Calculated properties

| compound | space group | theory | result |
|---|---|---|---|
| Ga$_4$Sc$_3$AlP$_8$ | Fmm2 | PET-MAD-S 1.6 (machine-learned potential) | unit cell volume (Z = 4) 1437 Å³ |
| ordered Al$_{0.4}$Sc$_{0.4}$In$_{0.2}$N | C2/m | LDA | unit cell volume (20 atoms) 202.5 Å³; volume per atom 10.12 Å³ |
| BiRuO$_5$ | P1 | r2SCAN+rVV10 | unit cell volume (Z = 2) 173.7 Å³; volume per atom 12.41 Å³ |
| CdAl$_2$Se$_4$ (cadmium aluminum selenide) | P$\bar{4}$2m | PET-OMAD-S (machine-learned potential) | unit cell volume 176.6 Å³; number of atoms in the cell 7 |
| Li(NH$_3$)Cl (lithium chloride monoammoniate) | P2$_1$ | optB86b-vdW | unit cell volume 141.0 Å³; number of formula units Z 2; volume per atom 11.75 Å³ |
| ordered PbZnS$_{1.5}$Te$_{0.5}$ | R3m | SevenNet-l3i5 (machine-learned potential) | unit cell volume (hexagonal axes) 684.8 Å³; number of atoms in the cell 24; volume per atom 28.53 Å³ |
| Lu$_2$RuO$_5$ | Pnma | r²SCAN | unit cell volume (Z = 4) 415.4 Å³; volume per atom 12.98 Å³ |
| ScRh3B | Pm-3m | GGA-PBEsol | unit cell volume 67.90 Å³; number of atoms in the cell 5 |